DFT results

Calculations on Ca-site Li (Li<sub>Ca</sub>) in two-layer pseudowollastonite (calcium metasilicate) (8f (0.09, 0.24, 0.5), growth conditions giving the lowest defect formation energy) with r2SCAN with HSE06 band edges (remark: further charges may be stable) yield a defect formation energy at mid-gap of 0.59 eV.